We ran DFT-r2SCAN on Li3Tm3ZrS8 (R-3m) (remark: 4f levels left out) and found that its calculated band gap E_g is 1.97 eV.

We ran r2SCAN and r2SCAN+rVV10 on CaHPO3·H2O (P21/c) and found that its static dielectric constant ε_0 is 6.2.

We ran OFR2 on europium diselenide (I4/mmm) (remark: doubtful: it includes the strain energy of another functional's geometry) and found that its relative total energy (P4/nmm phase taken as zero) is 12.81 meV atom⁻¹.

When CaYIn (P3m1) is calculated with DFT-r2SCAN, the Y 4d PDOS per atom integrated over occupied states is 2.0, the centre of gravity of the occupied Y 4d states with respect to the Fermi energy is -1.38 eV, the In 5s PDOS per atom integrated over occupied states is 1.3, the centre of gravity of the occupied In 5s states with respect to the Fermi energy is -5.41 eV, the In 5p PDOS per atom integrated over occupied states is 3.1 and the centre of gravity of the occupied In 5p states with respect to the Fermi energy is -1.29 eV.

We ran DFT-r2SCAN on the Ni3Ge–InAlAs2 (001) interface and found that its interface energy is 1.19 J m-2.

When Ta2Co2Rh (P4/mbm) is calculated with DFT-r2SCAN, the ρλ along the worst axis is 17.0 ×10⁻¹⁶ Ω m².

When ordered InTe0.5Se0.5 (Cm) is calculated with LAK (remark: doubtful: it includes the strain energy of another functional's geometry), the mixing enthalpy with respect to R3m InSe and R3m InTe is 7.751 meV atom⁻¹.

When PtCdSn (R-3m) is calculated with DFT-HSE06, the calculated band gap E_g is 0.00 eV.